Simulation summary

formula	space group	functional	result
Pb6RhLi	R-3	DFT (r2SCAN)	conventional cell volume (hexagonal axes) 670.3 Å³; number of atoms in the cell 24
CsCl-type MgRh	Pm-3m	DFT-PBE	conventional cell volume (2 atoms) 30.38 Å³
ordered Mn2Ga0.5Al0.5B2	Cmmm	MACE-MPA-0 (machine-learned potential)	conventional cell volume (20 atoms) 183.1 Å³
Rb2KUCl6	C2/m	r2SCAN+U	conventional cell volume (20 atoms) 704.0 Å³
Rh8ZnGeSi2	Pm	DFT (r2SCAN)	conventional cell volume 160.7 Å³; number of formula units Z 1
SrLiP	P6_3/mmc	DFT-PBEsol	conventional cell volume 129.0 Å³; number of atoms in the cell 6
UCm2N4	Pbam	DFT (r2SCAN)	conventional cell volume 209.0 Å³; number of atoms in the cell 14; volume per atom 14.93 Å³
LiGeBiS3	P3m1	GAM	conventional cell volume (6 atoms) 141.2 Å³